Y5ScN6 (space group C2/m) was studied in DFT (r2SCAN), where its hole polaron coupling constant (Froehlich alpha) equals 0.976, its hole polaron stabilization energy equals 66 meV, its m* (hole polaron) equals 0.65 m_0 and its mean polar LO phonon energy equals 66 meV.
SrTiN2 (space group P4/nmm) was studied in DFT (r2SCAN), where its hole polaron coupling constant (Froehlich alpha) equals 1.26, its hole polaron stabilization energy equals 82 meV, its m* (hole polaron) equals 0.79 m_0 and its mean polar LO phonon energy equals 65 meV.